Computed values

Formula, Space group, Theory, Result
K2ZnSe2, Ibam, PBEsol, unit cell volume (20 atoms) 574.3 Å³; volume per atom 28.72 Å³
cubic Rb2Se, -, PET-OMAD-S (machine-learned potential), cell volume 502.7 Å³; number of atoms in the cell 12
Tm2Fe17B3, "R-3m, #166", PBE, "unit cell volume (hexagonal axes, 66 atoms) 813.1 Å³; volume per atom 12.32 Å³"
BiFeO3, "R3m, #160", r²SCAN+U, "unit-cell volume (hexagonal axes, 15 atoms) 195.0 Å³"